compound, space group, functional, remark, result
Mn2ZnAl2Si2, I4/mmm, r²SCAN, -, unit-cell volume (Z = 2) 171.5 Å³
BaLi2F4, I-42d, r²SCAN, -, unit-cell volume (Z = 4) 397.6 Å³; volume per atom 14.20 Å³
Hg5Ba4O8I2, C2/m, r²SCAN, -, unit-cell volume (38 atoms) 937.1 Å³
Y3Ag2Ga9, Immm, r²SCAN, -, unit-cell volume (28 atoms) 528.6 Å³
SnHfNO, R3m, PBEsol, -, unit-cell volume (hexagonal axes) 187.8 Å³; number of atoms in the cell 12
PtFe, P4/nmm, r²SCAN, doubtful: it relaxed to a cell whose proportions differ from the given one's by over 8%, unit-cell volume (4 atoms) 55.59 Å³
Ga4AsN3, P-43m, PET-OMat-S (machine-learned potential), -, unit-cell volume 115.0 Å³; number of atoms in the cell 8
Ga2Pt3Sr, P6/mmm, MS-PBEl, -, unit-cell volume 109.3 Å³; number of formula units Z 1; volume per atom 18.22 Å³
CdZn4S5, R3m, PBEsol, -, "unit-cell volume (hexagonal axes, 30 atoms) 608.4 Å³"
RhPdBa2N2, Pmmm, r²SCAN, -, unit-cell volume 124.9 Å³; number of atoms in the cell 6
A-Gd2O3, -, rigid-ion Morse (force field), -, unit-cell volume (5 atoms) 74.33 Å³
RhPTe, Pbca, r²SCAN, -, unit-cell volume 456.7 Å³; number of atoms in the cell 24
Ga2Y3N5, C2/m, PET-MAD-S 1.6 (machine-learned potential), -, unit-cell volume (20 atoms) 262.3 Å³
RuCrNbTa, P4mm, MACE-MPA-0 (machine-learned potential), -, unit-cell volume 61.63 Å³; number of atoms in the cell 4
InIrNb, P-62m, r²SCAN, -, unit-cell volume 155.0 Å³; number of atoms in the cell 9
Be, P6_3/mmc, r²SCAN, -, unit-cell volume 15.80 Å³; number of atoms in the cell 2
MgCd2S3, I-4m2, LDA, -, unit-cell volume 277.2 Å³; number of formula units Z 2
α-Ti, P6_3/mmc, GFN1-xTB (tight binding), -, unit-cell volume 36.59 Å³; number of atoms in the cell 2
Zn2Ge, Fm-3m, PET-MAD-S 1.6 (machine-learned potential), -, unit-cell volume 213.2 Å³; number of atoms in the cell 12
YAt2Br, C2/m, r2SCAN+rVV10, -, unit-cell volume 683.8 Å³; number of formula units Z 4
GaNaOSe, P6_3/m, r2SCAN+rVV10, -, unit-cell volume (24 atoms) 621.4 Å³
Cu2PtAg, P2/c, PBEsol, -, unit-cell volume 110.4 Å³; number of formula units Z 2; volume per atom 13.80 Å³
MgAg2SiS4, I-42m, PBEsol, -, unit-cell volume 337.7 Å³; number of atoms in the cell 16; volume per atom 21.11 Å³
Zn2CuSr, R-3m, PBEsol, -, unit-cell volume (hexagonal axes) 252.6 Å³; number of formula units Z 3; volume per atom 21.05 Å³
Sb2Ga2PAs3, Pmm2, PBEsol+D3(BJ), -, unit-cell volume (8 atoms) 204.3 Å³
InPdSr, Pnma, r²SCAN, -, unit-cell volume 298.9 Å³; number of formula units Z 4; volume per atom 24.91 Å³
Au2RbNa, Fm-3m, rev-vdW-DF2, -, unit-cell volume 453.2 Å³; number of formula units Z 4
Li4Sr2AsPH2, Amm2, PET-OMAD-S (machine-learned potential), -, unit-cell volume (Z = 2) 328.2 Å³
Au3Ca2Si, R-3m, SG4, -, "unit-cell volume (hexagonal axes, Z = 3) 352.0 Å³; volume per atom 19.55 Å³"
HgAlS2, C2/m, r2SCAN+rVV10, -, unit-cell volume (Z = 4) 371.4 Å³
Pb2TeS, P4/mmm, CHGNet 0.3.0 (machine-learned potential), -, unit-cell volume 126.3 Å³; number of atoms in the cell 4
PrBa2SbO6, Fm-3m, SevenNet-l3i5 (machine-learned potential), -, unit-cell volume 660.9 Å³; number of atoms in the cell 40